Simulation summary

At the r²SCAN linear response, Monte Carlo level, GeTcO$_{4}$ (C2/m) (transition: Néel) shows a Néel temperature by linear response of 79 K.